Computed values

monoclinic C12H10N2NiO4 (#15) was studied in r2SCAN+rVV10, where its energy separation to the next valence band of the same spin equals 0.17 eV. triclinic Ag3Ru(NH3)6(CN)6·2H2O (#2) was studied in r2SCAN+rVV10, where its energy separation to the next valence band of the same spin equals 0.01 eV and its separation of the valence-band edges of the two spin channels equals 0.08 eV. Within r2SCAN, pyrochlore Gd2O7Ru2 is found to have an energy separation to the next valence band of the same spin of 0.00 eV. orthorhombic LiNp2RbS4 (#63) was studied in r2SCAN, where its energy separation to the next valence band of the same spin equals 0.26 eV.